Computed values

compound, space group, method, result
sodium thallium titanium chloride (NaTl2TiCl6), "P-1, #2", DFT-HSE06, max abs(m) in Ti atomic spheres 0.82 μ_B
Sr2FeAsO6, "Fm-3m, #225", DFT-HSE06, max abs(m) in Fe atomic spheres 4.02 μ_B
copper iron bromide (Cu2FeBr6), "C2/c, #15", DFT-HSE06, max abs(m) in Fe atomic spheres 3.92 μ_B; max abs(m) in Cu atomic spheres 0.47 μ_B; max abs(m) in Br atomic spheres 0.14 μ_B
strontium yttrium copper oxide (SrYCu2O5), "P4/mmm, #123", DFT-HSE06, max abs(m) in Cu atomic spheres 0.81 μ_B; max abs(m) in O atomic spheres 0.38 μ_B
RbZnMoF6, Imma, DFT-HSE06, max abs(m) in Mo atomic spheres 1.74 μ_B
KMoTeO6, "P-31c, #163", DFT-HSE06, max abs(m) in Mo atomic spheres 0.49 μ_B
cesium thallium iron oxide (Cs2TlFeO4), "I-4, #82", DFT-HSE06, max abs(m) in Fe atomic spheres 3.78 μ_B; max abs(m) in O atomic spheres 0.13 μ_B
ZnCoGeO4, "P4_122, #91", DFT-HSE06, max abs(m) in Co atomic spheres 2.53 μ_B